Simulation summary

Compound  Symmetry  Functional  Incompressibility [GPa]  measured
rutile MgF₂  -  BLYP  89  bulk modulus 101 GPa (TiO2 type)
Cr3Si-type Nb₃Rh  -  r2SCAN  215  -
tetragonal AgGaS₂  -  r2SCAN+rVV10  72  bulk modulus 60 GPa (chalcopyrite)
Ba₂Ca₃Au₂  C2/m, monoclinic  r2SCAN  20  -